| Compound | Space group | Theory | Result |
|---|---|---|---|
| As$_3$Ga$_4$InP$_2$ | Imm2, No. 44 | r²SCAN | unit-cell volume 456.0 Å³; number of formula units Z 2 |
| Li$_2$ZnGeO$_4$ (lithium zinc germanate) | Pc, No. 7 | r²SCAN | unit cell volume (Z = 2) 172.5 Å³ |
| Cd$_2$SiTe$_4$ | I$\bar{4}$2m, No. 121 | PET-MAD-S 1.6+D3(BJ) (machine-learned potential) | volume of the conventional unit cell 473.4 Å³; number of formula units Z 2 |
| In$_4$RhSc$_5$ | P4/mmm, No. 123 | PBEsol | volume of the unit cell (Z = 1) 205.8 Å³ |